Calculated properties

According to the study of adsorption in BEEF-vdW (on RPBE's structures), CuZr2Sb3(0 0 1) surface (space group P-4m2, No. 115) has a BEEF-vdW ensemble uncertainty in the H adsorption energy of 0.16 eV. According to the study of adsorption in BEEF-vdW (on RPBE's structures), the (311) surface of ScZrFe4 (space group F-43m) has a BEEF-vdW ensemble uncertainty in the H adsorption energy of 0.06 eV, a BEEF-vdW ensemble uncertainty in the S adsorption energy of 0.22 eV and a Bayesian error estimate (BEEF-vdW) for the difference in hydrogen and sulfur adsorption energies of 0.24 eV.